Computed values

When CsMo2O6 (Fd-3m, cubic) is calculated with LDA, the net magnetic moment is 0.00 μB per formula unit.
We ran r2SCAN+rVV10 on AgInOCl2 (Cmcm, orthorhombic) and found that its net magnetic moment is 0.00 μB per formula unit.
We ran PBE on SrNiIn4 (Cmcm, orthorhombic) and found that its net magnetic moment is 0.00 μB per formula unit.
When L12 Fe3Pt (Pm-3m, cubic) is calculated with r2SCAN0, the net magnetic moment is 9.77 μB per formula unit.
We ran AM05 on Cs2CoRhS4 (Imm2, orthorhombic) (remark: another spin order may be lower) and found that its net magnetic moment is 1.26 μB per formula unit.
When IrRhCo2 (Cm) is calculated with WC (remark: another spin order may be lower), the net magnetic moment is 2.39 μB per formula unit.
We ran r2SCAN on Ag2Cu7O8 (Cmm2) (remark: the magnetic order is undecided) and found that its net magnetic moment is 0.00 μB per formula unit.
When InGaS3 (P-3m1) is calculated with HSE06+D3, the net magnetic moment is 0.00 μB per formula unit.
We ran r2SCAN on ZrIrSi (P-62m, hexagonal) and found that its net magnetic moment is 0.00 μB per formula unit.
We ran PBEsol on Cr3Co2SiC (Fd-3m, cubic) and found that its net magnetic moment is 2.32 μB per formula unit.
When Fe4Pt (R-3m, rhombohedral) is calculated with BLYP, the net magnetic moment is 11.31 μB per formula unit.
We ran r2SCAN on CoNi6Sb (P4/mmm, tetragonal) (remark: other calculations of this phase find no net moment) and found that its net magnetic moment is 4.70 μB per formula unit.
When NiPt3 (C2/m, monoclinic) is calculated with PBEsol, the net magnetic moment is 1.23 μB per formula unit.
When Sr2HgNi2O5 (P-3m1) is calculated with r2SCAN+U, the net magnetic moment is 0.00 μB per formula unit.
When NbPd3Te (Pmmn, orthorhombic) is calculated with r2SCAN, the net magnetic moment is 0.00 μB per formula unit.
We ran PBE on HoSbTe (Cmcm, orthorhombic) (remark: 4f moments left out) and found that its net magnetic moment is 0.00 μB per formula unit.
When CsPbCl3 (Fddd, orthorhombic) is calculated with r2SCAN+rVV10, the net magnetic moment is 0.00 μB per formula unit.
When SrCu2GeSb (P4/nmm, tetragonal) is calculated with PBEsol, the net magnetic moment is 0.00 μB per formula unit.
When HfTi4N5 (I4/mmm, tetragonal) is calculated with r2SCAN, the net magnetic moment is 0.00 μB per formula unit.
When Bi2Zr4O11 (C2/c, monoclinic) is calculated with r2SCAN, the net magnetic moment is 0.00 μB per formula unit.
We ran r2SCAN on W2MoTc (Fm-3m) and found that its net magnetic moment is 0.00 μB per formula unit.
We ran r2SCAN on CsRhO2 (C2/m, monoclinic) and found that its net magnetic moment is 1.0 μB per formula unit.
When FeCd13 (C2/m, monoclinic) is calculated with PBE (remark: another spin order may be lower), the net magnetic moment is 1.69 μB per formula unit.
We ran r2SCAN on Th3PaO8 (P4/mmm, tetragonal) (remark: the magnetic order is undecided) and found that its net magnetic moment is 1.00 μB per formula unit.